Calculated properties

tetragonal AlNiMn [I4mm] by DFT-r2SCAN → total magnetization 0.00 μB per formula unit